Simulation summary

Formula; Space group; Theory; Result
SrNi2P4; Fddd; r2SCAN meta-GGA; "unscreened plasma energy ħω_pl 2.9 eV; vF,rms 0.40 ×10⁶ m/s; N(EF) for both spins 0.34 per eV per atom; EPC constant λ 0.31; transport e-ph coupling strength (λtr) 0.34; phonon energy ħω where cumulative λtr(ω) reaches λtr/2 18 meV"
orthorhombic LaSn; Cmcm, No. 63; PBEsol+SOC; "unscreened plasma energy ħω_pl 2.9 eV; vF,rms 0.35 ×10⁶ m/s; ω_log 11 meV; λ-weighted rms phonon frequency √⟨ω²⟩ 12 meV; electron-phonon coupling constant λ times mean square phonon energy 45 meV²; median phonon energy weighted by α²F(ω)/ω 11 meV"
rhombohedral Ir3Cu; R-3m, No. 166; PBEsol+SOC; "unscreened plasma energy ħω_pl 6.8 eV; vF,rms 0.56 ×10⁶ m/s; N(EF) for both spins 0.77 per eV per atom; EPC constant λ 0.32; transport e-ph coupling strength (λtr) 0.35; phonon energy ħω where cumulative λtr(ω) reaches λtr/2 18 meV"
orthorhombic BaPtIn2; Cmcm, No. 63; PBEsol+SOC; "unscreened plasma energy ħω_pl 3.6 eV; vF,rms 0.57 ×10⁶ m/s; N(EF) for both spins 0.41 per eV per atom; EPC constant λ 0.33; transport e-ph coupling strength (λtr) 0.33; phonon energy ħω where cumulative λtr(ω) reaches λtr/2 8.9 meV"